| compound | space group | theory | result |
|---|---|---|---|
| ZrTi3O8 | P2 | DFT (r2SCAN) | conventional cell volume 129.2 Å³; number of atoms in the cell 12 |
| Cd2HgS2Se | P1 | DFT (r2SCAN) | cell volume V 282.8 Å³; number of atoms in the cell 12; volume per atom 23.57 Å³ |
| Pb3MgSeTe3 | Amm2 | r2SCAN+SOC | conventional cell volume (Z = 2) 517.1 Å³ |
| Si | I-43m | PET-OMAD-S (machine-learned potential) | cell volume V (46 atoms) 1012 Å³ |
| BiSb3S4Br4 | P1 | PET-OMAD-S+D3(BJ) (machine-learned potential) | unit-cell volume (12 atoms) 293.3 Å³ |
| Hf2VTe6 | C2/m | rVV10 | unit cell volume (18 atoms) 537.5 Å³ |
| Ti2V2CN | C2/m | DFT (PBEsol) | conventional cell volume (24 atoms) 275.1 Å³; volume per atom 11.46 Å³ |
| Co5AlSi2 | P4/mmm | DFT (r2SCAN) | unit cell volume (Z = 1) 86.32 Å³; volume per atom 10.79 Å³ |